When C3 Mo1 Si1 Ti1 (space group P3m1) is calculated with r2SCAN (remark: doubtful: the cell is unstable against strain in DFT), the polycrystalline shear modulus in the Voigt-Reuss-Hill approximation is 39.24 GPa, the Hill-averaged Young's modulus is 110.7 GPa, the elastic tensor component C11 is 328.8 GPa, the elastic tensor component C12 is 155.8 GPa, the elastic tensor component C13 is 121.9 GPa and the elastic tensor component C33 is 390.8 GPa.
When Hf1 Ir9 Ti2 (space group P-3m1) is calculated with PET-OMAD-S (machine-learned potential), the polycrystalline shear modulus in the Voigt-Reuss-Hill approximation is 166.9 GPa, the Hill-averaged Young's modulus is 418.2 GPa, the maximum phonon frequency at Γ (simulation cell) is 242.3 cm⁻¹, the enthalpy of mixing ΔH_mix from the Pm-3m end members TiIr3 and HfIr3 is 8.846 meV atom⁻¹, the Poisson's ratio (Voigt–Reuss–Hill average) is 0.252 and the longitudinal sound velocity v_l (polycrystalline) is 5.118 km/s.
When As7 Ga1 In6 (space group R3m) is calculated with PBEsol, the polycrystalline shear modulus in the Voigt-Reuss-Hill approximation is 27.22 GPa, the Hill-averaged Young's modulus is 70.40 GPa, the elastic tensor component C11 is 97.70 GPa, the elastic tensor component C12 is 38.87 GPa and the elastic tensor component C13 is 32.83 GPa.
When Ga3 In5 S1 Se7 (space group P3m1) is calculated with PET-MAD-S 1.6+D3(BJ) (machine-learned potential), the polycrystalline shear modulus in the Voigt-Reuss-Hill approximation is 17.03 GPa, the Hill-averaged Young's modulus is 43.22 GPa, the elastic tensor component C11 is 79.22 GPa, the elastic tensor component C12 is 25.20 GPa, the elastic tensor component C13 is 11.48 GPa and the elastic tensor component C33 is 42.91 GPa.